First-principles data

r2SCAN run on Ca3ScPd4 [P4/mmm, No. 123] finished: plasma frequency = 4.57 eV, rms Fermi velocity = 6.06 ×10⁵ m/s, resistivity times mean free path = 16.0 ×10⁻¹⁶ Ω m², lowest plasma frequency = 4.38 eV, highest plasma frequency = 4.66 eV, resistivity times mean free path along best axis = 14.9 ×10⁻¹⁶ Ω m²
HSE06 run on MgMnGa2O6 [R3, No. 146] finished: calculated least direct gap = 4.20 eV
HSE06 run on LaPdO3 [Pnma] finished: calculated band gap = 0.00 eV
r²SCAN with the coupling to phonons run on InTi3N2 [P63/mmc] finished: Sommerfeld coefficient γ in r2SCAN, with any correction for spin-orbit coupling = 13.22 mJ/(mol K²)
r2SCAN run on Zr6As2S [C2/m] finished: electrons per atom (filled shells, Zr 4d) = 3.2, band centre from the Fermi level (filled shells, Zr 4d) = -1.95 eV, electrons per atom (filled shells, As 4s) = 1.5, band centre from the Fermi level (filled shells, As 4s) = -11.85 eV, electrons per atom (filled shells, As 4p) = 3.7, band centre from the Fermi level (filled shells, As 4p) = -4.00 eV
SevenNet-l3i5 (machine-learned potential) run on Rh3Ag2Sb [P-3m1, No. 164] finished: lowest optical phonon at the zone centre (negative if imaginary) = 66.37 cm⁻¹
r2SCAN run on Rb3LiHg2F9 [P-3m1, No. 164] finished: mean field temperature = 301 K, Curie Weiss temperature = 273 K, magnon bandwidth = 1260 meV
vdW-DF-C09 run on YIr3B2 [P6/mmm, No. 191] finished: density of states within about 0.4 eV of the Fermi level = 0.336 states/eV per atom
r²SCANh run on Fr5BrClI3 [P1, No. 1], ordered Cm structure with 37% unlike-atom pairs finished: calculated band gap = 4.57 eV
M06-HF run on C18H12Br4 [P-1], +1.2% biaxial strain in the (001) plane finished: calculated smallest direct gap = 6.774 eV
r2SCAN run on YNi3Ge2 [C2/m, No. 12] finished: plasma frequency = 2.69 eV, rms Fermi velocity = 2.93 ×10⁵ m/s, resistivity times mean free path = 21.4 ×10⁻¹⁶ Ω m², lowest plasma frequency = 2.38 eV, highest plasma frequency = 3.03 eV, resistivity times mean free path along best axis = 16.6 ×10⁻¹⁶ Ω m²
r2SCAN run on HfZr3N [Cm, No. 8] finished: states at the Fermi level = 0.41 per eV per atom
r²SCAN+D3(BJ) run on YTeBr [Pmmn], +2% biaxial strain in the (001) plane finished: lowest optical phonon at the zone centre (negative if imaginary) = 50.79 cm⁻¹
r²SCAN+rVV10 run on C26H24CoN2O12 [P-1, No. 2] finished: Curie temperature = 0.12 K, mean field temperature = 0.30 K, Curie Weiss temperature = 0.30 K, magnon bandwidth = 0.10 meV
r2SCAN run on GdP5 [P21/m] finished: shear modulus = 43.1 GPa, Young's modulus = 106 GPa, Poisson ratio = 0.24, density = 4.17 g/cm³, hydrostatic bulk modulus = 63.7 GPa, universal anisotropy index = 0.54
r2SCAN run on Ca2Mg4Zn [R-3m, No. 166] finished: density of states within about 0.2 eV of the Fermi level = 0.491 states/eV per atom
r2SCAN run on Pr2BC2(001) surface [C2/m, No. 12] finished: surface energy = 1.24 J/m2
r2SCAN run on CeZn3As3 [Ama2, No. 40] finished: energy above hull = 0.0 meV/atom, cohesive energy = 3.12 eV/atom, density = 6.04 g/cm³
r²SCAN+rVV10 run on GeF2 [P2_12_12_1, No. 19] finished: energy above hull = 21 meV/atom, cohesive energy = 4.15 eV/atom, density = 4.02 g/cm³; vs experimental value: cohesive energy 4.19 eV per atom (heats of formation), density 3.64 g/cm³ (orthorhombic, 298 K)
r2SCAN run on Ir2NbGa [I4/mmm, No. 139] finished: mean Bader basin volume (Ir) = 18.4 Å³, mean Bader basin volume (Nb) = 11.8 Å³, mean Bader basin volume (Ga) = 11.4 Å³
r2SCAN run on LaCuSi [P6_3/mmc, No. 194] finished: states at the Fermi level per eV per atom of its element (La 5d) = 0.52, states at the Fermi level per eV per atom of its element (La 4f) = 0.029, states at the Fermi level per eV per atom of its element (Cu 3d) = 0.059, states at the Fermi level per eV per atom of its element (Si 3p) = 0.17
PBEsol+DMFT run on Hf3NbPd8 [C2/m, No. 12], lattice parameters set to NbV3Pd8 values finished: largest lasting moment of a d shell in the paramagnet = 0.155 μB, largest instantaneous moment of a d shell = 1.743 μB, mass enhancement of the quasiparticles = 1.036
r2SCAN run on BaSiB2Se6 [P1, No. 1] finished: bulk over shear modulus = 1.63, longitudinal sound speed = 3.95 km/s, transverse sound speed = 2.29 km/s, mean sound speed = 2.55 km/s, Debye temperature = 267 K, minimum lattice thermal conductivity = 0.59 W/(m K)
r2SCAN run on RbSc(SeO3)2 [P6_3mc, No. 186] (remark: signs depend on the cell's orientation) finished: second-harmonic coefficient (d33) = -1.04 pm/V, second-harmonic coefficient (d31) = -0.32 pm/V